Crystal	Space group	Method	Energy above hull [meV/atom]	Cohesive energy [eV/atom]	States at Fermi level [per eV per atom]	Unenhanced Sommerfeld coefficient [mJ/(mol K²)]	Density [g/cm³]	Formation energy with spin-orbit coupling [eV/atom]
Sn₂Sb₂Te₅	P-3m1, #164	r²SCAN+rVV10	16	2.97	0.07	1.53	6.33	-0.178